DFT results

Au2SrTe2 (I41/amd) | r2SCAN+rVV10 | Au 5d PDOS per atom integrated over occupied states 9.8 | centre of gravity of the occupied Au 5d states with respect to the top of the valence band -2.93 eV | Te 5s PDOS per atom integrated over occupied states 1.8 | centre of gravity of the occupied Te 5s states with respect to the top of the valence band -10.96 eV | Te 5p PDOS per atom integrated over occupied states 4.9 | centre of gravity of the occupied Te 5p states with respect to the top of the valence band -2.23 eV
Ba2Ag3In5 (Ibam) | r2SCAN meta-GGA | Ba 5p PDOS per atom integrated over occupied states 6.0 | band center ε_5p − E_F of occupied Ba states -13.77 eV | Ag 4d PDOS per atom integrated over occupied states 9.8 | band center ε_4d − E_F of occupied Ag states -4.94 eV | In 5s PDOS per atom integrated over occupied states 1.3 | band center ε_5s − E_F of occupied In states -5.34 eV
Y8P4Se3S (R-3m) | r2SCAN meta-GGA | Y 4d PDOS per atom integrated over occupied states 2.0 | P 3p PDOS per atom integrated over occupied states 4.0 | band center ε_3p − E_F of occupied P states -3.40 eV | Se 4p PDOS per atom integrated over occupied states 4.7 | band center ε_4p − E_F of occupied Se states -4.74 eV | S 3p PDOS per atom integrated over occupied states 4.8
Cd5Ac (P6/mmm) | r2SCAN meta-GGA | Ac 6d PDOS per atom integrated over occupied states 3.1 | band center ε_6d − E_F of occupied Ac states -1.97 eV | Ac 5f PDOS per atom integrated over occupied states 0.5 | band center ε_5f − E_F of occupied Ac states -2.46 eV | Cd 4d PDOS per atom integrated over occupied states 10 | band center ε_4d − E_F of occupied Cd states -9.36 eV
SnAlY2 (P21/m) | r2SCAN meta-GGA | Y 4d PDOS per atom integrated over occupied states 2.0 | band center ε_4d − E_F of occupied Y states -1.57 eV | Al 3p PDOS per atom integrated over occupied states 2.4 | band center ε_3p − E_F of occupied Al states -1.95 eV | Sn 5s PDOS per atom integrated over occupied states 1.3 | band center ε_5s − E_F of occupied Sn states -7.70 eV
MnPd6Zn3 (P21/m) | r2SCAN meta-GGA | Mn 3d PDOS per atom integrated over occupied states 5.4 | band center ε_3d − E_F of occupied Mn states -3.27 eV | Pd 4d PDOS per atom integrated over occupied states 9.5 | band center ε_4d − E_F of occupied Pd states -2.91 eV | Zn 3d PDOS per atom integrated over occupied states 10 | band center ε_3d − E_F of occupied Zn states -7.25 eV
monoclinic CuF2 (P21/c) | r2SCAN meta-GGA | Cu 3d PDOS per atom integrated over occupied states 9.1 | centre of gravity of the occupied Cu 3d states with respect to the top of the valence band -1.94 eV | F 2p PDOS per atom integrated over occupied states 5.7 | centre of gravity of the occupied F 2p states with respect to the top of the valence band -4.38 eV
BiIr2Mg8 (Cm) | r2SCAN meta-GGA | Ir 5d PDOS per atom integrated over occupied states 8.8 | band center ε_5d − E_F of occupied Ir states -2.08 eV | Bi 6s PDOS per atom integrated over occupied states 1.9 | band center ε_6s − E_F of occupied Bi states -11.73 eV | Bi 6p PDOS per atom integrated over occupied states 4.8 | band center ε_6p − E_F of occupied Bi states -3.36 eV